DFT results

| Compound | Symmetry | System | Theory | Remark | Result | experimental value |
|---|---|---|---|---|---|---|
| KSbSe2 | P-1, No. 2 | - | HSE06 | - | calculated bandgap energy 2.09 eV | - |
| La2Pd4InSn3 | P-4m2, No. 115 | - | r2SCAN | - | magnitude of the In quadrupole coupling constant 112 MHz; In NQR frequency ν_NQR (highest line) 18.6 MHz | - |
| ZrGeO3 | R-3, No. 148 | - | r2SCAN+U+rVV10 | - | heat of formation -2.61 eV/atom | - |
| Nb5Ag | Cmmm, No. 65 | at the lattice parameters of Nb5Cu | PBEsol | - | lowest zone-center optical phonon frequency (negative if imaginary) 109.4 cm⁻¹ | - |
| HgTe | F-43m | - | r2SCAN-L | - | cell length a 6.624 angstrom | a = 6.41 Å (zincblende (B3)) |
| TlBi3O4Br2 | Amm2 | - | HSE06, with r2SCAN's spin-orbit correction | - | calculated band gap energy Eg of the photodiode material 2.03 eV | - |
| Ba2Zn3AlGe4 | P-4m2, No. 115 | - | r2SCAN | - | mean atomic volume 21.8 Å³/atom | - |
| W3Mo | Cmmm, No. 65 | - | SevenNet-l3i5 (machine-learned potential) | without LO-TO splitting | highest Γ-point phonon frequency 219 cm⁻¹ | - |